Computed values

Crystal; Space group; Theory; Result
Au2ZnSiSe4; I-4; optB88-vdW; unit-cell volume (16 atoms) 396.3 Å³
SrSnNbN3; Pbcn; r2SCAN; "unit-cell volume 786.7 Å³; number of formula units Z 8; volume per atom 16.39 Å³"
Ti3VO6; C2, #5; r2SCAN+U+rVV10; "unit-cell volume (80 atoms) 860.0 Å³; volume per atom 10.75 Å³"
K2MgPu2Se6; C2/m, #12; r2SCAN+rVV10; unit-cell volume (Z = 2) 665.3 Å³
K2Ag4Se3; C2/m; r2SCAN; unit-cell volume (Z = 4) 903.6 Å³
FePdNi3; P-1, #2; PBEsol; "unit-cell volume 115.1 Å³; number of atoms in the cell 10"
As; Pm-3m; vdW-DF3-opt2; "unit-cell volume (1 atom) 20.00 Å³; volume per atom 20.00 Å³"
roaldite (Fe4N); -; r2SCAN; "unit-cell volume 54.59 Å³; number of formula units Z 1"
RbAgTe; P63/mmc; PBE; "unit-cell volume 214.9 Å³; number of formula units Z 2"
PbHgSSe; P3m1, #156; PET-OMat-S (machine-learned potential); "unit-cell volume 132.6 Å³; number of atoms in the cell 4; volume per atom 33.16 Å³"
Na2MoCl3Br3; R3m, #160; PBE; "unit-cell volume (hexagonal axes) 828.1 Å³; number of atoms in the cell 27"
Ag4TeF2; I4/mmm; r2SCAN+D3(BJ); unit-cell volume (Z = 2) 320.5 Å³
rock-salt SnSe; Fm-3m, #225; MACE-MPA-0 (machine-learned potential); unit-cell volume (8 atoms) 221.0 Å³
PbCd2ZnSe4; Pm; SevenNet-l3i5 (machine-learned potential); "unit-cell volume 243.4 Å³; number of atoms in the cell 8"
LuSi2NbO8; I-4m2, #119; LDA; "unit-cell volume 254.0 Å³; number of atoms in the cell 24; volume per atom 10.58 Å³"
CaC2-I; -; r2SCAN+D3(BJ); "unit-cell volume 94.05 Å³; number of atoms in the cell 6; volume per atom 15.68 Å³"